First-principles data

crystal; symmetry; theory; unit cell volume [Å³]; number of atoms in the cell
tetragonal CdSnSeTe; P4/mmm; PET-MAD-S 1.6 (machine-learned potential); 110.6; 4